DFT results

| compound | symmetry | system | theory | result | measured |
|---|---|---|---|---|---|
| β-Sn3N4 | P6_3/m, No. 176 | - | PET-MAD-S 1.6 (machine-learned potential) | shear modulus (Hill average) 33.76 GPa; Young's modulus (Hill average) 92.27 GPa; elastic constant C11 149.6 GPa; elastic constant C12 104.6 GPa; elastic constant C13 71.06 GPa; elastic constant C33 256.9 GPa | Sn3N4 (γ, spinel, Fd-3m): shear modulus = 64 GPa (nanoindentation) |
| YRu2Ge2 | I4/mmm, No. 139 | - | WC | density of states within about 0.2 eV of the Fermi level 0.578 states/eV per atom | - |
| MgZnSi2N4 | Pc | +1% biaxial strain in the (001) plane | PBE+D3 | computed band gap 3.40 eV | - |
| Pt5AlP | P4/mmm, No. 123 | - | r²SCAN | density 16.39 g/cm³; energy above competing phases -31 meV/atom; cohesive energy 5.72 eV/atom; states at Fermi level 0.12 per eV per atom | - |
| Sn5Si7 | P3m1, No. 156 | -0.8% biaxial strain in the (10-10) plane | GGA-PBE | computed band gap 0.00 eV | - |
| TmAgF4 | Pmn2_1, No. 31 | - | r²SCAN | density 7.56 g/cm³; energy above competing phases 2 meV/atom | - |
| NaLiMn2O4 | P2/m, No. 10 | - | GGA-PBE | density 4.022 g/cm³; mean distance to the nearest neighbour 2.020 Å; lattice constant a 5.673 Å; lattice constant b 2.860 Å; lattice constant c 5.708 Å; β of the conventional cell 114.7 ° | - |
| Sb4Ga2Se6Te3 | Cm, No. 8 | 2D sheet, 1 layer | PBE+D3(BJ) | cleavage energy 0.42 J/m² | - |
| GeBr3Cl | P63mc | - | rev-vdW-DF2 | formation energy -0.67 eV per atom | - |
| Lu3Cu4Si4 | Immm, No. 71 | - | r2SCAN+rVV10 | computed band gap 0.00 eV | - |
| NaCdI3 | Fmmm, No. 69 | - | HSE06 | computed least direct gap 4.16 eV; density 2.64 g/cm³; energy above competing phases 51 meV/atom | - |
| marcasite-type FeP2 | Pnnm | - | r²SCAN | formation energy -0.43 eV per atom | formation enthalpy = -46 kcal/mol (298 K) |